Compound & Space group & Case & Theory & Result & experiment \\
\hline
K3NiO3 & C2/m & - & r2SCANh & band gap calculated with the r2SCANh hybrid functional 2.37 eV; difference between the direct and fundamental band gaps (r2SCANh) 0.00 eV & - \\
LaFeAsO & P4/nmm & double counting: following, kelvin: 600 & PBEsol+DMFT at 600 K & DMFT magnetic-ion character of the band-edge states (lesser of the two edge values, 0 if there is no gap or a broad band defines it) 0.0 % & - \\
Ag2Se & Cmcm & - & HSE06 & magnetic moment per atom 0.00 μ_B/atom & - \\
TaW & P4/nmm & - & PBEsol & formation energy -0.08 eV atom⁻¹ & - \\
TaVRu2 & Fm-3m & - & r2SCAN & magnetic moment per atom 0.00 μ_B/atom & - \\
NaOH·H2O & Cc & - & PBEsol & ρ_calc 1.71 g/cm^3 & NaOH(H2O) (Pbca): density 1710 kg/m³, or 1.71 g/cm³ \\
YNiBi & F-43m & fixed YPdBi cell & PBEsol & lowest zone-centre optic mode frequency (negative when imaginary) 123.2 1/cm & - \\
SbO(PO4) & C2/c & - & r2SCAN+rVV10 & ρ_calc 4.49 g/cm^3; formation energy ΔEcp relative to the most competing phases -105 meV per atom; crystal binding energy relative to isolated atoms 4.93 eV atom⁻¹ & - \\